CoSn2 (I4/mcm), Rh substituting for Co, 1 in 8
functional: DFT (PBEsol)
substitution energy: -0.92 eV

Cu<sub>2</sub>CdSiS<sub>2</sub>Te<sub>2</sub> (No. 5), Br<sub>Te</sub>, substitution level 1/8
functional: r²SCAN+SOC
remark: doubtful: it includes the strain energy of another functional's geometry
substitution energy: 0.65 eV

TiAgZn6 (P4/mmm), Mg substituting for Ti, 1 in 4
functional: r²SCAN+SOC
remark: doubtful: it includes the strain energy of another functional's geometry
substitution energy: 1.00 eV

BeAg2SnS4 (I-42m), Ga substituting for Sn, 1 in 4
functional: PET-MAD-S 1.6 (machine-learned potential)
substitution energy: -0.71 eV